First-principles data

r2SCAN+rVV10 gives CsCdAsCl6 (P312) a formation energy from the elements of -1.36 eV atom⁻¹.
r2SCAN+U gives MoNaKF6 (P-31c, no. 163) a formation energy from the elements of -2.94 eV atom⁻¹.